First-principles data

crystal	space group	case	theory	γ [mJ/(mol K²)]
monoclinic NbHfSe₂Te₂	C2/m	-0.5% biaxial strain in the (100) plane	PBEsol+DMFT	8.532
monoclinic GaRu₂	P2₁/m	-	PBEsol+DMFT	6.399
VSSe	Cm	-	PBEsol+DMFT	11.967
A15 PtNb₃	-	-	PBEsol+DMFT	15.792
BaVNiP2	I-4m2	+1.6% biaxial strain in the (110) plane	PBEsol+DMFT	29.695
monoclinic Nb₂W₂C₃	C2/m	-	PBEsol+DMFT	7.049
tetragonal ordered Zr₀.₅Ti₀.₅Fe	P4/mmm	(110) face, 6.4 Å film	PBEsol+DMFT	13.246
rhombohedral Ni3Se2	R32	-	PBEsol+DMFT	8.555
hexagonal Al₆Ga₂Fe	P6̄2m	(101̄0) face, 12.1 Å film	PBEsol+DMFT	19.602
tetragonal Rh₂ScSi	I4/mmm	(100) face, 6.2 Å film	PBEsol+DMFT	11.144
tetragonal WTi₂Si₂	P4/mbm	-	PBEsol+DMFT	4.255
cubic AlWTi₂	Fm3̄m	-	PBEsol+DMFT	8.316